Computed values

Task: estimate the r2SCAN+rVV10 result for K3La2AcTe6 (No. 12).
Answer: E_above_hull 2 meV atom⁻¹, atomisation energy per atom 4.26 eV atom⁻¹, crystallographic density D_x 4.90 g/cm³ and formation energy with SOC -1.742 eV atom⁻¹

Q: What does r2SCAN meta-GGA give for the Ca3AgAl3Ge2 (11-21) surface (No. 189) (AgAl-terminated, with Ca beneath)?
A: The work function Φ is 3.64 eV.

Q: What does SevenNet-l3i5 (machine-learned potential) give for AlCu5 (No. 10)?
A: The formation enthalpy is -0.10 eV atom⁻¹.

Q: What does r2SCAN meta-GGA give for InAlO3 (No. 62)?
A: The 2p orbital population per O atom (occupied states) is 5.0 and the occupied O 2p band center relative to the valence band maximum is -2.21 eV.